First-principles data

Pb4MnTi3O12 in I4mm by r²SCAN => unit cell volume (Z = 2) 500.4 Å³
TaGe in Immm by r²SCAN => unit cell volume (8 atoms) 138.9 Å³
CsGeI2Br in Cm by r2SCAN+rVV10 => unit cell volume (Z = 2) 396.4 Å³
W3Mo5N8 in P-3m1 by r²SCAN (remark: doubtful: the cells may differ in a second way, such as a distortion that only some of them made, so their differences needn't come from the stated change) => unit cell volume 160.7 Å³, number of formula units Z 1
kesterite CZGS by rev-vdW-DF2 => unit cell volume 305.4 Å³, number of atoms in the cell 16
CsK2Si2NH4F20 in P21 by r²SCAN => unit cell volume 862.2 Å³, number of formula units Z 2, volume per atom 14.37 Å³
Ba2MnO4 in I4/mmm by r2SCAN+rVV10 => unit cell volume (Z = 2) 201.2 Å³
Sn3WS2Se3 in P3m1 by rVV10 => unit cell volume 223.6 Å³, number of formula units Z 1
Ca4GeTe5 in I4 by HSE => unit cell volume (20 atoms) 634.6 Å³
YScCu2Ga2 in P-3m1 by r²SCAN => unit cell volume (Z = 1) 106.6 Å³
Co4(CN2)N3 in P-4m2 by r²SCAN => unit cell volume (Z = 1) 104.6 Å³
cotunnite-type zirconium dioxide in Pnma by MACE-MPA-0 (machine-learned potential) => unit cell volume (12 atoms) 127.1 Å³, volume per atom 10.59 Å³
Mg2CdO3 in P-3m1 by r²SCAN => unit cell volume (6 atoms) 63.24 Å³
HfZr3Sb2As2 in P3m1 by HSE => unit cell volume (8 atoms) 175.3 Å³
ZrTa3C4 in R-3m by GGA-PBEsol => unit cell volume (hexagonal axes, 24 atoms) 271.9 Å³
BaAu2SnO2Se2 in C2 by BEEF-vdW => unit cell volume 449.7 Å³, number of formula units Z 2